DFT results

* TbMgB₅O₁₀ in P2₁/c, monoclinic: r2SCAN ρ_calc 4.36 g cm⁻³, E_hull (compound itself excluded from the hull) -11 meV atom⁻¹
* Sr₂CrZrO₆ in I4/m, tetragonal: r²SCAN+U E_form -3.15 eV atom⁻¹